DFT results

With r2SCAN+rVV10, we obtain for C12H18N2O3S [P-1, #2] an average volume per atom of 8.8 Å³ per atom.